Task: estimate the GFN1-xTB (tight binding) result for hexagonal diamond Sn in P63/mmc.
Answer: unit cell volume (4 atoms) 138.1 Å³

Q: What does GGA-PBEsol give for Hg1 Sb2 in I4$_1$/amd, No. 141?
A: The volume of the unit cell (12 atoms) is 312.9 Å³ and the volume per atom is 26.07 Å³.